Simulation summary

Pnnm RuP2(010) deposited on P42/mnm SnO2(100) by r2SCAN+rVV10 -> W_sep 2.01 J/m2, shortest interfacial contact distance 1.55 Å, interfacial dipole energy -0.980 eV
P63/mmc Tl(0001) deposited on I4/mcm W5Si3(110) by r2SCAN+rVV10 -> W_sep 1.90 J/m2, shortest interfacial contact distance 2.92 Å, contact potential difference Φ(Tl) − Φ(W5Si3) -1.17 eV
R3m GeTe(11-20) deposited on Pnnm RuSb2(010) by r2SCAN+rVV10 -> W_sep 1.02 J/m2, shortest interfacial contact distance 2.68 Å, interfacial dipole energy -0.240 eV
Fm-3m SnTe(100) deposited on P-3m1 SnS2(0001) by r2SCAN+rVV10 -> W_sep 0.394 J/m2, shortest interfacial contact distance 3.28 Å, interfacial dipole energy -1.10 eV
Pnma TlF3(101) deposited on P-1 HfZrO4(001) [baddeleyite (001)] by r2SCAN+rVV10 -> W_sep 2.03 J/m2, shortest interfacial contact distance 2.06 Å, interfacial dipole energy 0.44 eV
Fm-3m YB12(100) deposited on Fm-3m Au(100), fit 3 by r2SCAN+rVV10 -> W_sep 2.33 J/m2, shortest interfacial contact distance 2.23 Å, contact potential difference Φ(YB12) − Φ(Au) -1.54 eV
P63/mmc WS2(0001) deposited on P-3m1 La2O2S(0001) by r2SCAN+rVV10 -> W_sep 0.384 J/m2, shortest interfacial contact distance 3.01 Å, interfacial dipole energy 0.196 eV
Fm-3m YH2(111) on Pm-3m ScRh3(111) by r2SCAN+rVV10 -> W_sep 2.56 J/m2, shortest interfacial contact distance 1.70 Å, contact potential difference Φ(YH2) − Φ(ScRh3) -1.34 eV
P63/mmc Hf(10-10) deposited on Pna21 ZnGeN2(100) by r2SCAN+rVV10 (remark: this method failed a lab check: work of separation) -> W_sep 4.28 J/m2
P-3m1 SnS2(0001) deposited on Pmn21 Cu2ZnSiS4(010) by r2SCAN+rVV10 -> W_sep 0.351 J/m2, shortest interfacial contact distance 2.31 Å, interfacial dipole energy -0.00273 eV
Cmc21 MoP2(010) deposited on Fm-3m CaS(100) by r2SCAN+rVV10 (remark: this method failed a lab check: work of separation) -> W_sep 0.426 J/m2
Pm-3m TiRu(110) deposited on Cmcm Nb2B3(010) by r2SCAN+rVV10 -> W_sep 4.31 J/m2, shortest interfacial contact distance 2.48 Å, contact potential difference Φ(TiRu) − Φ(Nb2B3) 0.409 eV